{"formula": "PtFe", "sg": "#221", "xc": "rSCAN", "remark": "not the ground state", "magnetic moment [μB per formula unit]": 3.62}
{"formula": "K₆C₂O₈", "sg": "#1", "xc": "r²SCAN", "magnetic moment [μB per formula unit]": 0.00}
{"formula": "EuK₃RbBr₆", "sg": "#167", "xc": "PBE+U", "remark": "another spin order may be lower", "magnetic moment [μB per formula unit]": 7.00}
{"formula": "Mn₇CuC₂", "sg": "#123", "xc": "GGA-PBE", "remark": "doubtful; another spin order may be lower", "magnetic moment [μB per formula unit]": 5.13}
{"formula": "CuPO3F", "sg": "P-1", "xc": "r²SCAN", "magnetic moment [μB per formula unit]": 0.00}
{"formula": "Mn₂Sr₂O₅", "sg": "#55", "xc": "GGA-PBE", "magnetic moment [μB per formula unit]": 0.00}
{"formula": "HfCs₂Se₃", "sg": "#12", "xc": "GGA-PBE", "magnetic moment [μB per formula unit]": 0.00}
{"formula": "Fe6TlGe", "sg": "P4/mmm", "xc": "AM05", "remark": "another spin order may be lower", "magnetic moment [μB per formula unit]": 13.81}
{"formula": "WCu₃O₆", "sg": "#205", "xc": "r²SCAN", "magnetic moment [μB per formula unit]": 0.00}
{"formula": "Fe₂PbOS₂", "sg": "#59", "xc": "GGA-PBEsol", "remark": "another spin order may be lower", "magnetic moment [μB per formula unit]": 5.93}
{"formula": "Ca2Mn2Bi6O13", "sg": "Pm", "xc": "r²SCAN", "magnetic moment [μB per formula unit]": 0.00}
{"formula": "Co₂WNb", "sg": "#147", "xc": "r²SCAN", "remark": "the magnetic order is undecided", "magnetic moment [μB per formula unit]": 3.65}
{"formula": "YbPtC₂O₆", "sg": "#2", "xc": "r²SCAN", "magnetic moment [μB per formula unit]": 0.00}
{"formula": "A15 V₃Ge", "sg": "#223", "xc": "r²SCAN", "magnetic moment [μB per formula unit]": 0.51}
{"formula": "PuYbRa₂O₆", "sg": "#225", "xc": "r2SCAN+U", "magnetic moment [μB per formula unit]": 0.00}
{"formula": "Zr₂HfO", "sg": "#52", "xc": "r²SCAN", "magnetic moment [μB per formula unit]": 0.00}
{"formula": "HfS₂", "sg": "#186", "xc": "r2SCAN+rVV10", "magnetic moment [μB per formula unit]": 0.00}
{"formula": "PdPtFeMn", "sg": "#47", "xc": "GGA-PBE", "magnetic moment [μB per formula unit]": 0.00}
{"formula": "AuCu₃Ni₂Pt₆Co₄", "sg": "#1", "xc": "r²SCAN", "remark": "another spin order may be lower", "magnetic moment [μB per formula unit]": 10.68}
{"formula": "AgCaSr", "sg": "#63", "xc": "r²SCAN", "magnetic moment [μB per formula unit]": 0.00}
{"formula": "Mn2Pd5Sn", "sg": "Pbam", "xc": "r2SCAN+rVV10", "magnetic moment [μB per formula unit]": 0.00}
{"formula": "Au₈MgAg₇F₃₂", "sg": "#97", "xc": "PBE0", "magnetic moment [μB per formula unit]": 1.00}
{"formula": "Sn₇Al₅Ti₁₈N₉", "sg": "#38", "xc": "r²SCAN", "magnetic moment [μB per formula unit]": 0.00}
{"formula": "Cu₃Se", "sg": "#220", "xc": "r²SCAN", "magnetic moment [μB per formula unit]": 0.00}
{"formula": "VSc₄Zn₃Ag₈F₂₈", "sg": "#2", "xc": "r2SCANh", "remark": "the magnetic order is undecided", "magnetic moment [μB per formula unit]": 3.00}
{"formula": "Mn₃AsO₈", "sg": "#186", "xc": "r2SCAN+U", "magnetic moment [μB per formula unit]": 10.00}
{"formula": "SnHgAgBa₄Sb", "sg": "#123", "xc": "r2SCAN+rVV10", "magnetic moment [μB per formula unit]": 0.00}
{"formula": "huntite-type YGa3(BO3)4", "sg": "R32", "xc": "HSE", "magnetic moment [μB per formula unit]": 0.00}
{"formula": "PbAg₃Na₄F₁₂", "sg": "#204", "xc": "r²SCAN", "magnetic moment [μB per formula unit]": 3.0}
{"formula": "ZnRu₂Ba₂Sb₄", "sg": "#2", "xc": "r²SCAN", "magnetic moment [μB per formula unit]": 0.00}
{"formula": "NiFe₂Mn", "sg": "#166", "xc": "r²SCAN", "remark": "another spin order may be lower", "magnetic moment [μB per formula unit]": 9.90}
{"formula": "HfBa₂Se₄", "sg": "#138", "xc": "r²SCAN", "magnetic moment [μB per formula unit]": 0.00}